Calculated properties

Formula & Symmetry & Case & Functional & Magnetic moment per atom [μ_B/atom] \\
\hline
tetragonal IrTi & No. 123 & - & r2SCAN & 0.00 \\
trigonal tantalum carbosulfide & No. 156 & - & HSE06+D3 & 0.00 \\
rhombohedral Br8CsPuZn2 & No. 148 & - & r2SCAN+U & 0.42 \\
orthorhombic Na2O2STi & No. 63 & - & r2SCAN+rVV10 & 0.00 \\
C24H24CoN6O4 & P-1 & - & r2SCAN+rVV10 & 0.05 \\
MgIrCl6 & C2 & - & r2SCAN+rVV10 & 0.12 \\
YCoGe & Pnma & - & r2SCAN & 0.00 \\
tetragonal Cu3IrNi12 & No. 123 & - & r2SCAN & 0.53 \\
LaMoO4 & C2/c & (010) surface, 5.7 Å film & PBEsol & 0.17 \\
orthorhombic AgCsHP & No. 62 & - & r2SCAN & 0.00 \\
Sr(N3)2 & Fddd & - & r2SCAN & 0.00 \\
orthorhombic BeGeN2 & No. 33 & - & r2SCAN & 0.00 \\